K2HfHF5 [Amm2]; DFT-HSE06; cell volume: 243.7 Å³; number of formula units Z: 2; volume per atom: 13.54 Å³
ScBAl2N4 [Pm]; PET-OMat-S (machine-learned potential); cell volume: 81.44 Å³; number of atoms in the cell: 8
Hf₂AlSi₂ [#71]; DFT-r2SCAN; cell volume (10 atoms): 165.9 Å³
Al₃PBi₂ [#156]; DFT (LDA); cell volume (Z = 2): 322.3 Å³
ZrTi3O8 [P-4m2]; DFT-PBEsol; cell volume: 144.6 Å³; number of atoms in the cell: 12
GaAl₃N₃Sb [#8]; HSE12; cell volume (Z = 2): 244.9 Å³; volume per atom: 15.30 Å³
CdZnTe₂ [#160]; DFT-PBE; cell volume (hexagonal axes): 396.4 Å³; number of atoms in the cell: 12
Hf3NbC2Si2 [P3m1]; PET-OMat-S (machine-learned potential); cell volume: 121.6 Å³; number of atoms in the cell: 8
Ga₆PAs₄Sb [#25]; DFT-PBEsol; cell volume (12 atoms): 277.6 Å³
La₂CoPtC [#123]; DFT-PBEsol; cell volume (5 atoms): 97.81 Å³
Sr₂SnPbO₆ [#12]; optB88-vdW; cell volume (20 atoms): 295.9 Å³
MgHfPtZn [#129]; DFT-PBEsol; cell volume (8 atoms): 135.1 Å³; volume per atom: 16.89 Å³